First-principles data

Sc$_{10}$In$_{3}$Sb$_{3}$ (space group P$\bar{6}$2m) by r2SCAN -> total spin moment M$_{spin}$ with spin–orbit coupling (SOC) 1.36 μB per formula unit
Mg$_{3}$Pt$_{12}$In (space group P4/mmm) by r2SCAN -> N_5d(E$_{F}$) of Pt in states/(eV·Pt atom) 0.90, N_5s(E$_{F}$) of In in states/(eV·In atom) 0.16, N_5p(E$_{F}$) of In in states/(eV·In atom) 0.13
Y$_{3}$Sc$_{3}$CoIn$_{2}$ (space group P$\bar{6}$2m) by r2SCAN -> N_4d(E$_{F}$) of Y in states/(eV·Y atom) 0.72, N_3d(E$_{F}$) of Sc in states/(eV·Sc atom) 0.61, N_3d(E$_{F}$) of Co in states/(eV·Co atom) 0.33, N_5s(E$_{F}$) of In in states/(eV·In atom) 0.015, N_5p(E$_{F}$) of In in states/(eV·In atom) 0.39
BaNiO2 (space group Cmcm), +2.4% biaxial strain in the (100) plane, other dimensions held by AK13 (remark: doubtful) -> directional harmonic mean hole mass ⟨1/m$_{h}$*⟩⁻¹ 1.930 mₑ